[DFT-r2SCAN] AlAsTe [Pca2_1, #29]: root-mean-square displacement of tellurium atoms along a at 298 K = 0.081 Å, square root of the b-axis mean-square displacement of Te at 298 K = 0.081 Å, root mean square atomic displacement (Te, ∥ c, 298 K) = 0.081 Å
[r2SCAN+U] Ca2FeNbO6 [P2_1/c, #14]: root-mean-square displacement of calcium atoms along a at 298 K = 0.082 Å, square root of the b-axis mean-square displacement of Ca at 298 K = 0.081 Å, root mean square atomic displacement (Ca, ∥ c, 298 K) = 0.085 Å, root-mean-square displacement of iron atoms along a at 298 K = 0.065 Å, square root of the b-axis mean-square displacement of Fe at 298 K = 0.064 Å, root mean square atomic displacement (Fe, ∥ c, 298 K) = 0.063 Å
[DFT-r2SCAN] Y7ScO12 [C2/c, #15]: root-mean-square displacement of yttrium atoms along a at 298 K = 0.063 Å, square root of the b-axis mean-square displacement of Y at 298 K = 0.062 Å, root mean square atomic displacement (Y, ∥ c, 298 K) = 0.062 Å, root-mean-square displacement of scandium atoms along a at 298 K = 0.065 Å, square root of the b-axis mean-square displacement of Sc at 298 K = 0.067 Å, root mean square atomic displacement (Sc, ∥ c, 298 K) = 0.066 Å
[DFT-r2SCAN] Er3BeCrS7 [P6_3, #173]: root mean square atomic displacement (Er, ∥ c, 298 K) = 0.087 Å, rms thermal displacement of Er atoms normal to the c axis at 298 K = 0.089 Å, root mean square atomic displacement (Be, ∥ c, 298 K) = 0.086 Å, rms thermal displacement of Be atoms normal to the c axis at 298 K = 0.097 Å, root mean square atomic displacement (Cr, ∥ c, 298 K) = 0.073 Å, rms thermal displacement of Cr atoms normal to the c axis at 298 K = 0.075 Å